{"compound": "amorphous La2O3", "system": "Mg on La's site, mean over sites", "method": "r²SCAN", "remark": "the same calculation in HSE06 failed its lab check; a learned potential made the glass", "(0/-1) CTL above the VBM [eV]": 0.21}
{"compound": "Cd0.625Mg0.375S0.1875Se0.8125/Cd0.4375Mg0.5625S0.625Se0.375 heterojunction, pseudomorphic on InP(110)", "method": "HSE06 with spin–orbit coupling", "conduction band lineup (second layer measured from the first layer) [eV]": 0.206, "valence band lineup (first layer measured from the second layer) [eV]": 0.419, "calculated Eg(first layer) [eV]": 2.155, "calculated Eg(second layer) [eV]": 2.780}
{"compound": "tetragonal Mg3Bi2", "space_group": "I-42d", "system": "temperature: 900, bands: hse06, carriers: holes, doping: 19", "method": "strained cells' levels (r2SCAN, without spin-orbit coupling)", "DP constant for holes [eV]": 1.6}
{"compound": "cubic Sr2GaRuO6", "space_group": "Fm-3m", "method": "r²SCAN", "average volume of strontium atoms by Bader partitioning [Å^3]": 15.5, "average volume of gallium atoms by Bader partitioning [Å^3]": 6.5, "average volume of ruthenium atoms by Bader partitioning [Å^3]": 9.4, "average volume of oxygen atoms by Bader partitioning [Å^3]": 12.0}
{"compound": "tetragonal Hf5Fe2Au", "space_group": "I4/mcm", "system": "Fe_{Au}⁰ defect, relative to the pure elements, supercell of 32 atoms", "method": "PET-OMat-S (machine-learned potential)", "formation enthalpy [eV]": 1.3}
{"compound": "hexagonal Sr2PtAl3", "space_group": "P63/mmc", "method": "r²SCAN", "small-sphere absorption in water over the 400–700 nm range [μm²/μm³]": 15, "small-sphere absorption in water over the 700–1350 nm range [μm²/μm³]": 6.2}
{"compound": "trigonal Mg3Se2S", "space_group": "P-3m1", "method": "r2SCAN+rVV10", "calculated energy gap [eV]": 2.6}
{"compound": "cubic VFe3", "space_group": "Pm-3m", "system": "-0.5% axial strain in the [111] direction", "method": "CHGNet 0.3.0 (machine-learned potential)", "remark": "without LO-TO splitting", "highest Γ-point phonon frequency [cm-1]": 254}
{"compound": "monoclinic Ba2ZnGaN", "space_group": "P21/m", "method": "r2SCAN+rVV10", "plasma energy ħω_p [eV]": 1.92, "rms band velocity at the Fermi level [×10⁵ m/s]": 2.94, "ρλ [×10⁻¹⁶ Ω m²]": 51.3, "ħω_p,min [eV]": 0.48, "ωp,max [eV]": 3.01, "product of resistivity and electron mean free path along the most favourable axis [×10⁻¹⁶ Ω m²]": 28.0}
{"compound": "CaSb2Te4", "space_group": "R-3m", "method": "HSE06", "calculated 1L band gap [eV]": 1.39}
{"compound": "MnNi4Ir", "space_group": "Cmmm", "method": "r²SCAN", "interband ε2 at 3 eV": 16, "interband ε2 at 5 eV": 6.0}
{"compound": "orthorhombic Ni3VTe2Se2", "space_group": "Cmm2", "system": "(001)-oriented surface, terminated by 2 Se, with 2 Ni beneath", "method": "r²SCAN", "work function [eV]": 5.3}